First-principles data

According to DFT (r2SCAN), the Y-Mn-Pt-Ga compound Y2MnPt3Ga4 (No. 115) has a conventional cell volume of 183.2 Å³ and a number of atoms in the cell of 10.

According to DFT (r2SCAN), HP2-silicon disulfide has a conventional cell volume of 817.2 Å³ and a number of formula units Z of 12.

At the MACE-MPA-0 (machine-learned potential) level, the cadmium mercury zinc telluride Cd2HgZn3Te6 (No. 156) shows a conventional cell volume of 398.9 Å³ and a number of atoms in the cell of 12.

At the DFT (r2SCAN) level, RbHgF3 (P21) shows a conventional cell volume of 1256 Å³, a number of formula units Z of 10 and a volume per atom of 25.13 Å³.

At the DFT (r2SCAN) level, Pm5Sm3N8 (R-3m) shows a conventional cell volume (hexagonal axes, Z = 3) of 788.6 Å³.

At the SevenNet-0 (machine-learned potential) level, magnesium boron nitride (No. 123) shows a conventional cell volume (Z = 1) of 76.13 Å³.

At the DFT-PBEsol level, the Sr-Cu-Sn compound SrCuSn (No. 194) shows a conventional cell volume of 157.8 Å³, a number of atoms in the cell of 6 and a volume per atom of 26.29 Å³.

According to DFT (r2SCAN), Ba2In2O5 (Ima2) has a conventional cell volume (36 atoms) of 613.3 Å³.

According to DFT-PBEsol, the molybdenum ruthenium silicide MoRu2Si (No. 123) has a conventional cell volume (4 atoms) of 53.09 Å³.

According to PET-MAD-S 1.6 (machine-learned potential), the calcium tungsten selenide CaWSe4 (No. 88) has a conventional cell volume (24 atoms) of 659.2 Å³.

At the r2SCAN+rVV10 level, the potassium bismuth nickel oxide KBiNi2O4 (No. 123) shows a conventional cell volume of 103.3 Å³, a number of atoms in the cell of 8 and a volume per atom of 12.91 Å³.

According to SevenNet-0 (machine-learned potential), FeB-type hafnium monosilicide has a conventional cell volume of 137.6 Å³ and a number of atoms in the cell of 8.